[r2SCAN+rVV10] CuIn15Sb8P8 (C2): magnetic moment per formula unit = 0.00 μB
[r2SCAN+rVV10] monoclinic UCl2F2 (C2/m, monoclinic): net magnetic moment = 2.0 μB per formula unit